Calculated properties

A vacancy on the praseodymium sublattice in tetragonal praseodymium oxybromide (space group P4/nmm) was studied in r2SCAN+rVV10 with HSE06 band edges, where its unpaired electrons outside 4f shells (charge +3) equals 0.00, its unpaired electrons outside 4f shells (charge +2) equals 1, its unpaired electrons outside 4f shells (charge +1) equals 0.00, its unpaired electrons outside 4f shells (charge -2) equals 1 and its unpaired electrons outside 4f shells (charge -3) equals 0.00. Tb on Cu's site in stannite Cu2ZnSiTe4 (space group I-42m) was studied in r2SCAN+rVV10 with HSE06 band edges (remark: further charges may be stable), where its unpaired electrons outside 4f shells (charge +2) equals 0.00, its unpaired electrons outside 4f shells (charge +1) equals 1 and its unpaired electrons outside 4f shells (charge 0) equals 0.00. Within r2SCAN with HSE06 band edges, Pm on Ca's site in dolomite CaMg(CO3)2 (space group R-3) is found to have a unpaired electrons outside 4f shells (charge +1) of 0.00, a unpaired electrons outside 4f shells (charge 0) of 1, a unpaired electrons outside 4f shells (charge -1) of 0.00, a unpaired electrons outside 4f shells (charge -2) of 1 and a unpaired electrons outside 4f shells (charge -3) of 0.00. Europium on the samarium site in ν-samarium borate (2i position, fractional coordinates 0.44, 0.22, 0.81) was studied in r2SCAN with HSE06 band edges, where its unpaired electrons outside 4f shells (charge 0) equals 6, its unpaired electrons outside 4f shells (charge -1) equals 7 and its unpaired electrons outside 4f shells (charge -2) equals 8. Cobalt on the neodymium site in monoclinic neodymium metaborate (space group C2/c) was studied in r2SCAN with HSE06 band edges (remark: further charges may be stable), where its unpaired electrons outside 4f shells (charge 0) equals 4, its unpaired electrons outside 4f shells (charge -1) equals 3, its unpaired electrons outside 4f shells (charge -2) equals 2 and its unpaired electrons outside 4f shells (charge -4) equals 2. Within r2SCAN with HSE06 band edges, terbium on the magnesium site in orthorhombic BeMgO₂ (space group Pna2₁) (remark: further charges may be stable) is found to have a unpaired electrons outside 4f shells (charge +1) of 0.00 and a unpaired electrons outside 4f shells (charge 0) of 1. Within r2SCAN with HSE06 band edges, neodymium on the potassium site in orthorhombic potassium triniobate (space group Cmcm) (remark: further charges may be stable) is found to have a unpaired electrons outside 4f shells (charge +2) of 0.00 and a unpaired electrons outside 4f shells (charge +1) of 1.